Calculated properties

Crystal, Symmetry, Case, Theory, Remark, Result
CsScC2O6, C2/c, -, DFT (r2SCAN), -, volume 14.4 Å³/atom
BeOsSi, Fdd2, -, "r²SCAN with the gap of HSE06, with independent particles", -, highest principal refractive index at 1550 nm 4.24
Ge8Te7Se, R3m, conduction-band electrons, HSE06+SOC, -, Seebeck coefficient at 900 K (doping 1e+18 per cm³) 25 μV/K; Seebeck coefficient at 900 K (doping 1e+19 per cm³) -312 μV/K; Seebeck coefficient at 900 K (doping 1e+20 per cm³) -234 μV/K; Seebeck coefficient at 900 K (doping 1e+21 per cm³) -143 μV/K
Sn2As2Te5, P-3m1, P-3m1 atomic arrangement with 29% mixed pairs, r²SCAN+rVV10, -, volume 29.7 Å³/atom
NpPb2Tl2O6, C2/m, -, r²SCAN+U, -, field gradient Vzz (Tl) 8.48 ×10²¹ V/m²; field gradient's asymmetry (Tl) 0.72; field gradient Vzz (Pb) 24.6 ×10²¹ V/m²; field gradient's asymmetry (Pb) 0.86
MnB2O4, C2/c, at 300 K, r²SCAN+U, -, frequency below which heat is carried in 100 nm grains (50%) 165 cm-1; frequency below which heat is carried in 100 nm grains (90%) 585 cm-1
FeZrSc2, Cmcm, -, DFT (r2SCAN), -, Neel temperature 564 K; mean field temperature 734 K; magnon bandwidth 252 meV; slowest magnon speed 44 km/s
CaPtGaSn, C2/m, -, DFT (r2SCAN), -, resistivity times mean free path along worst axis 24.4 ×10⁻¹⁶ Ω m²
MgSrBaSb2, Cmc2_1, -, r²SCAN+SOC, "The undoped crystal's own electrons and holes change the coefficient by 10 μV/K or more up to 10¹⁸ per cm³ at 900 K, and the second set's often at heavier doping and lower temperature too. Those values hang on the gap, and on giving electrons and holes the same relaxation time. r2SCAN usually makes a gap too narrow. HSE06 gives these bands a gap of 0.86 eV", "undoped conductivity over relaxation time (a, 600 K) 0.0046 ×10¹⁸ per Ω m s; undoped conductivity over relaxation time (a, 900 K) 0.093 ×10¹⁸ per Ω m s; undoped conductivity over relaxation time (b, 600 K) 0.0013 ×10¹⁸ per Ω m s; undoped conductivity over relaxation time (b, 900 K) 0.025 ×10¹⁸ per Ω m s; undoped conductivity over relaxation time (c, 600 K) 0.0026 ×10¹⁸ per Ω m s; undoped conductivity over relaxation time (c, 900 K) 0.047 ×10¹⁸ per Ω m s"
Ni5Pt6Ge, Immm, -, DFT (r2SCAN), -, nearest neighbours (Ni–Pt) 2.58 Å; nearest neighbours (Pt–Ge) 2.62 Å
SnFeBi2O6, P2_1/c, -, r²SCAN+U, -, "electrons per atom (filled shells, Bi 6s) 1.8; band centre from the valence band top (filled shells, Bi 6s) -9.03 eV; electrons per atom (filled shells, Bi 6p) 1.3; band centre from the valence band top (filled shells, Bi 6p) -4.59 eV; electrons per atom (filled shells, Fe 3d) 6.2; band centre from the valence band top (filled shells, Fe 3d) -3.32 eV"
(010)-oriented Cd3Se2Te surface, Imm2, 19.8 Å thin film, r²SCAN+SOC, -, calculated smallest direct gap 1.119 eV
(0001)-oriented SeF6 surface, R-3, -, r²SCAN+rVV10, -, surface ionization energy 10.95 eV
Hf on SiGe(110), -, -, r²SCAN with HSE06 band edges, -, electron barrier 0.59 eV; hole barrier 0.44 eV
Sn2TeSe, R3m, "(01-15) surface, ending in half a plane of SnTe over Se and, on the other side, ending in half a plane of SnTe over Sn", r²SCAN+rVV10, -, mean surface energy 0.40 J/m²; mean tensile surface stress averaged over directions 0.0 N/m
Hf3Li4S8, R-3m, -, DFT (r2SCAN), -, energy above hull 33 meV/atom; cohesive energy 4.99 eV/atom; density 4.52 g/cm³; formation energy with spin-orbit coupling -1.717 eV/atom
MnCo4Ga5, P4/mmm, "(110) surface, 5.9 Å film", DFT-LDA, doubtful, spin polarisation near the Fermi level -4.16 %
Sn2PtPd2, Cmc2_1, -, DFT (r2SCAN), -, mean Bader basin volume (Pd) 17.5 Å³; mean Bader basin volume (Pt) 20.8 Å³; mean Bader basin volume (Sn) 17.0 Å³
C4H20B20Te4, P-1, -, r²SCAN+SOC, -, valence spin splitting 0.00 meV; valence spin splitting coefficient α 0.00 eV Å; conduction spin splitting 0.00 meV; conduction spin splitting coefficient α 0.00 eV Å
Sn2Cd5S7, C2/m, under 2 GPa pressure, DFT (r2SCAN), -, lattice constant a 12.25 Å; lattice constant b 5.595 Å; lattice constant c 8.668 Å; density 5.781 g/cm³; mean distance to the nearest neighbour 2.680 Å; mean distance from the Cd site to its 6 nearest neighbours 2.736 Å
GaCu3La2, Imm2, -, DFT (r2SCAN), -, plasma frequency 3.25 eV; rms Fermi velocity 3.39 ×10⁵ m/s; resistivity times mean free path 16.9 ×10⁻¹⁶ Ω m²; lowest plasma frequency 2.95 eV; highest plasma frequency 3.78 eV; resistivity times mean free path along best axis 12.9 ×10⁻¹⁶ Ω m²
chalcopyrite BeSnAs2, I-42d, -, DFT (r2SCAN), -, powder d 38.8 pm/V; largest d with pump and harmonic polarised alike 53.0 pm/V; Miller ratio 0.034 pm/V
CrWSc, Imma, -, DFT (r2SCAN), -, field gradient Vzz (Cr) -3.68 ×10²¹ V/m²; field gradient's asymmetry (Cr) 0.63; quadrupole coupling size (Cr) 13.3 MHz; highest NQR line (Cr) 7.10 MHz
(010)-oriented Y4N2Te3 surface, C2/m, 8.1 Å thin film, HSEsol, -, surface electron affinity 2.75 eV